Simulation summary

r²SCAN+U+rVV10 run on Ca4CoO5 in I4/m finished: density = 3.89 g/cm³, energy above competing phases = 43 meV/atom
BEEF-vdW run on BiZr2F11 in Pba2 finished: density = 4.53 g/cm³
DFT (r2SCAN) run on TcSeS in F-43m finished: density = 6.10 g/cm³, energy above competing phases = -3 meV/atom, cohesive energy = 4.59 eV/atom
DFT-PBEsol run on In2GaN3 in P-3m1 finished: density = 8.206 g/cm³, mean distance to the nearest neighbour = 2.234 Å, lattice constant a = 3.189 Å, lattice constant c = 7.842 Å, mean distance from the Ga site to its 6 nearest neighbours = 2.176 Å
DFT (r2SCAN) run on Ba2LuSbO6 in Fm-3m, no spin finished: density = 7.57 g/cm³, cohesive energy = 5.75 eV/atom
DFT-PBEsol run on GeO2 in I41/amd finished: density = 5.503 g/cm³, mean distance to the nearest neighbour = 1.876 Å, lattice constant a = 3.727 Å, lattice constant c = 9.091 Å, shortest distance from Ge to another atom = 1.876 Å [experiment: GeO2 (tetragonal, P42/mnm): density 6.24 g/cm³]
r²SCAN+rVV10 run on Tl4Ba3O5 in R3m finished: density = 8.38 g/cm³, cohesive energy = 4.29 eV/atom
DFT-PBEsol run on Tl2HgBr4 in Pbam finished: density = 6.75 g/cm³
r²SCAN+rVV10 run on La2TeO6 in P21/c, no spin finished: density = 6.14 g/cm³, cohesive energy = 5.87 eV/atom
r²SCAN+D4 run on Lu2SbO3Br3 in P-3m1 finished: density = 6.84 g/cm³, energy above competing phases = 91 meV/atom
DFT (r2SCAN) run on CsCl-type ThTe finished: density = 10.36 g/cm³, cohesive energy = 5.35 eV/atom, states at Fermi level = 0.431 per eV per atom [experiment: density 10.61 g/cm³ (CsCl type, X-ray density)]
DFT-PBE run on Ba5Bi3Br in P63/mcm finished: density = 6.20 g/cm³, energy above competing phases = -25 meV/atom, cohesive energy = 3.27 eV/atom, states at Fermi level = 0.00 per eV per atom
DFT (r2SCAN) run on Ce4Ni3Pt in Pmm2 finished: density = 8.91 g/cm³, energy above competing phases = 108 meV/atom, cohesive energy = 4.93 eV/atom, states at Fermi level = 2.06 per eV per atom
DFT (r2SCAN) run on LiSbP2Se6 in P-31c finished: density = 4.18 g/cm³, energy above competing phases = -22 meV/atom, cohesive energy = 3.02 eV/atom
DFT-PBE run on BaIn2Te4 in Cccm finished: density = 5.27 g/cm³, energy above competing phases = -48 meV/atom, cohesive energy = 3.10 eV/atom
DFT (r2SCAN) run on CrB-type ZrAl in Cmcm finished: density = 5.00 g/cm³, energy above competing phases = 22 meV/atom, cohesive energy = 5.16 eV/atom, states at Fermi level = 0.58 per eV per atom [experiment: density 5.022 g/cm³ (X-ray density)]
DFT-PBEsol run on NaLi3O2 in Pn-3m finished: density = 2.108 g/cm³, mean distance to the nearest neighbour = 2.132 Å, lattice constant a = 4.925 Å, mean distance from Li to its 4 nearest neighbours = 2.132 Å, mean distance from Na to its 4 nearest neighbours = 2.132 Å
DFT (r2SCAN) run on RbLiCu2S3 in Ama2 finished: density = 3.75 g/cm³, cohesive energy = 3.50 eV/atom, states at Fermi level = 0.518 per eV per atom
DFT (r2SCAN) run on Sr2CrOsO5 in I4mm finished: density = 7.00 g/cm³, energy above competing phases = 260 meV/atom, cohesive energy = 5.45 eV/atom, states at Fermi level = 0.02 per eV per atom
DFT-PBE run on Zr4Ge3As in Pm-3m finished: density = 6.65 g/cm³, cohesive energy = 5.72 eV/atom, states at Fermi level = 0.36 per eV per atom
DFT (r2SCAN) run on Ca in Im-3m finished: density = 1.54 g/cm³ [experiment: density 1.52 g/cm³ (bcc, 753 K)]
r²SCAN+rVV10 run on NH4VCl3 in P-43m finished: density = 2.42 g/cm³, energy above competing phases = 27 meV/atom, cohesive energy = 3.59 eV/atom
DFT (r2SCAN) run on CsLuO2 in R-3m finished: density = 7.93 g/cm³, energy above competing phases = -7 meV/atom [experiment: CsLuO2 (phase not stated): density 7.8 g/cm³]
DFT (r2SCAN) run on Au2BeGa2 in P3m1 finished: density = 10.74 g/cm³, cohesive energy = 3.32 eV/atom, states at Fermi level = 0.254 per eV per atom